Calculated properties

| Compound | Symmetry | Method | Volume of the conventional unit cell [Å³] | Number of atoms in the cell | Volume per atom [Å³] |
|---|---|---|---|---|---|
| monoclinic CSi3O8 | C2/m, No. 12 | r2SCAN | 183.3 | 24 | 7.638 |